DFT results

Formula, Symmetry, Functional, Remark, Result
trigonal YMgCuP2, #156, HSE06 with spin–orbit coupling, -, "undoped conductivity over relaxation time (a, 600 K) 0.0062 ×10¹⁸ per Ω m s; undoped conductivity over relaxation time (a, 900 K) 0.14 ×10¹⁸ per Ω m s; undoped conductivity over relaxation time (c, 600 K) 0.0028 ×10¹⁸ per Ω m s; undoped conductivity over relaxation time (c, 900 K) 0.056 ×10¹⁸ per Ω m s"
rhombohedral Bi2Sb2Te3Se3, #160, HSE06 with spin–orbit coupling, -, undoped conductivity over relaxation time (300 K) 0.25 ×10¹⁸ per Ω m s; undoped conductivity over relaxation time (600 K) 1.0 ×10¹⁸ per Ω m s; undoped conductivity over relaxation time (900 K) 2.2 ×10¹⁸ per Ω m s
orthorhombic AgHg2BS4, #31, HSE06 with spin–orbit coupling, -, "undoped conductivity over relaxation time (a, 900 K) 0.00027 ×10¹⁸ per Ω m s; undoped conductivity over relaxation time (b, 900 K) 0.00024 ×10¹⁸ per Ω m s; undoped conductivity over relaxation time (c, 900 K) 0.00033 ×10¹⁸ per Ω m s"
orthorhombic Cu2SiS3, #44, r²SCAN with spin–orbit coupling, "The undoped crystal's own electrons and holes change the coefficient by 10 μV/K or more up to 10¹⁹ per cm³ at 600 K and up to 10²⁰ at 900 K, and the second set's often at heavier doping and lower temperature too. Those values, of which some even have their sign reversed, hang on the gap, and on giving electrons and holes the same relaxation time. r2SCAN usually makes a gap too narrow. HSE06 gives these bands a gap of 1.14 eV", "undoped conductivity over relaxation time (a, 300 K) 0.0039 ×10¹⁸ per Ω m s; undoped conductivity over relaxation time (a, 600 K) 0.54 ×10¹⁸ per Ω m s; undoped conductivity over relaxation time (a, 900 K) 3.5 ×10¹⁸ per Ω m s; undoped conductivity over relaxation time (b, 300 K) 0.00070 ×10¹⁸ per Ω m s; undoped conductivity over relaxation time (b, 600 K) 0.082 ×10¹⁸ per Ω m s; undoped conductivity over relaxation time (b, 900 K) 0.44 ×10¹⁸ per Ω m s"
rock-salt TbBi, -, r²SCAN with spin–orbit coupling, "The undoped crystal's own electrons and holes change the coefficient by 10 μV/K or more up to 10²¹ per cm³ at 300 K, up to 10²¹ at 600 K and up to 10²¹ at 900 K, and the second set's often at heavier doping and lower temperature too. Those values, of which some even have their sign reversed, hang on the overlap, and on giving electrons and holes the same relaxation time. r2SCAN can close a real gap. In the DFT code and without spin-orbit coupling, HSE06 gives these bands no gap", undoped conductivity over relaxation time (300 K) 130 ×10¹⁸ per Ω m s; undoped conductivity over relaxation time (600 K) 130 ×10¹⁸ per Ω m s; undoped conductivity over relaxation time (900 K) 140 ×10¹⁸ per Ω m s
hexagonal WAl5, #182, HSE06 with spin–orbit coupling, -, undoped conductivity over relaxation time (300 K) 370 ×10¹⁸ per Ω m s; undoped conductivity over relaxation time (600 K) 370 ×10¹⁸ per Ω m s; undoped conductivity over relaxation time (900 K) 370 ×10¹⁸ per Ω m s
α-As2Te3, -, r²SCAN with spin–orbit coupling, "The undoped crystal's own electrons and holes change the coefficient by 10 μV/K or more up to 10¹⁹ per cm³ at 600 K and up to 10²⁰ at 900 K, and the second set's often at heavier doping and lower temperature too. Those values, of which some even have their sign reversed, hang on the gap, and on giving electrons and holes the same relaxation time. r2SCAN usually makes a gap too narrow. HSE06 gives these bands a gap of 0.58 eV", "undoped conductivity over relaxation time (best conducting, 300 K) 0.0022 ×10¹⁸ per Ω m s; undoped conductivity over relaxation time (best conducting, 600 K) 0.31 ×10¹⁸ per Ω m s; undoped conductivity over relaxation time (best conducting, 900 K) 2.1 ×10¹⁸ per Ω m s; undoped conductivity over relaxation time (second, 300 K) 0.0010 ×10¹⁸ per Ω m s; undoped conductivity over relaxation time (second, 600 K) 0.14 ×10¹⁸ per Ω m s; undoped conductivity over relaxation time (second, 900 K) 1.0 ×10¹⁸ per Ω m s"
orthorhombic Li7Sn2, #65, HSE06 with spin–orbit coupling, -, "undoped conductivity over relaxation time (a, 300 K) 100 ×10¹⁸ per Ω m s; undoped conductivity over relaxation time (a, 600 K) 110 ×10¹⁸ per Ω m s; undoped conductivity over relaxation time (a, 900 K) 110 ×10¹⁸ per Ω m s; undoped conductivity over relaxation time (b, 300 K) 28 ×10¹⁸ per Ω m s; undoped conductivity over relaxation time (b, 600 K) 29 ×10¹⁸ per Ω m s; undoped conductivity over relaxation time (b, 900 K) 32 ×10¹⁸ per Ω m s"
Ca2MgSbN, P4/mmm, r²SCAN with spin–orbit coupling, "The undoped crystal's own electrons and holes change the coefficient by 10 μV/K or more up to 10¹⁹ per cm³ at 300 K, up to 10¹⁹ at 600 K and up to 10²⁰ at 900 K, and the second set's often at heavier doping and lower temperature too. Those values hang on the gap, and on giving electrons and holes the same relaxation time. r2SCAN usually makes a gap too narrow. HSE06 gives these bands a gap of 0.05 eV", "undoped conductivity over relaxation time (a, 300 K) 0.63 ×10¹⁸ per Ω m s; undoped conductivity over relaxation time (a, 600 K) 1.9 ×10¹⁸ per Ω m s; undoped conductivity over relaxation time (a, 900 K) 3.3 ×10¹⁸ per Ω m s; undoped conductivity over relaxation time (c, 300 K) 1.1 ×10¹⁸ per Ω m s; undoped conductivity over relaxation time (c, 600 K) 3.9 ×10¹⁸ per Ω m s; undoped conductivity over relaxation time (c, 900 K) 7.2 ×10¹⁸ per Ω m s"
orthorhombic SrZrSe3, #62, HSE06 with spin–orbit coupling, -, "undoped conductivity over relaxation time (a, 600 K) 0.0046 ×10¹⁸ per Ω m s; undoped conductivity over relaxation time (a, 900 K) 0.076 ×10¹⁸ per Ω m s; undoped conductivity over relaxation time (b, 600 K) 0.0060 ×10¹⁸ per Ω m s; undoped conductivity over relaxation time (b, 900 K) 0.11 ×10¹⁸ per Ω m s; undoped conductivity over relaxation time (c, 600 K) 0.0013 ×10¹⁸ per Ω m s; undoped conductivity over relaxation time (c, 900 K) 0.020 ×10¹⁸ per Ω m s"
tetragonal La5GaTe8, #82, HSE06 with spin–orbit coupling, -, "undoped conductivity over relaxation time (a, 900 K) 0.0017 ×10¹⁸ per Ω m s; undoped conductivity over relaxation time (c, 900 K) 0.00078 ×10¹⁸ per Ω m s"
monoclinic Ca2N2F, #15, r²SCAN with spin–orbit coupling, "The undoped crystal's own electrons and holes change the coefficient by 10 μV/K or more up to 10²¹ per cm³ at 300 K, up to 10²¹ at 600 K and up to 10²¹ at 900 K, and the second set's often at heavier doping and lower temperature too. Those values, of which some even have their sign reversed, hang on the overlap, and on giving electrons and holes the same relaxation time. r2SCAN can close a real gap. HSE06 gives these bands no gap", "undoped conductivity over relaxation time (best conducting, 300 K) 270 ×10¹⁸ per Ω m s; undoped conductivity over relaxation time (best conducting, 600 K) 270 ×10¹⁸ per Ω m s; undoped conductivity over relaxation time (best conducting, 900 K) 260 ×10¹⁸ per Ω m s; undoped conductivity over relaxation time (second, 300 K) 120 ×10¹⁸ per Ω m s; undoped conductivity over relaxation time (second, 600 K) 120 ×10¹⁸ per Ω m s; undoped conductivity over relaxation time (second, 900 K) 120 ×10¹⁸ per Ω m s"
MgAgAs-type TiPtGe, -, r²SCAN with spin–orbit coupling, "The undoped crystal's own electrons and holes change the coefficient by 10 μV/K or more up to 10¹⁹ per cm³ at 900 K, and the second set's often at heavier doping and lower temperature too. Those values hang on the gap, and on giving electrons and holes the same relaxation time", undoped conductivity over relaxation time (600 K) 0.00098 ×10¹⁸ per Ω m s; undoped conductivity over relaxation time (900 K) 0.040 ×10¹⁸ per Ω m s
NaBaP, P-62m, r²SCAN with spin–orbit coupling, -, undoped conductivity over relaxation time (600 K) 2e-05 ×10¹⁸ per Ω m s; undoped conductivity over relaxation time (900 K) 0.0022 ×10¹⁸ per Ω m s
monoclinic Be2Si2AsP3, #5, HSE06 with spin–orbit coupling, -, undoped conductivity over relaxation time (900 K) 0.00028 ×10¹⁸ per Ω m s
orthorhombic TlPO4, #63, r²SCAN with spin–orbit coupling, -, undoped conductivity over relaxation time (900 K) 0.00098 ×10¹⁸ per Ω m s